r2SCAN+U+rVV10 predicts that Cs₃Fe₂Br₉ (P6₃/mmc, #194) has a vibrational free energy (50 K) of 17 meV/atom, a vibrational free energy (100 K) of 8 meV/atom, a vibrational free energy (200 K) of -25 meV/atom, a vibrational free energy (298 K) of -69 meV/atom, a vibrational free energy (600 K) of -248 meV/atom and a vibrational free energy (1000 K) of -546 meV/atom.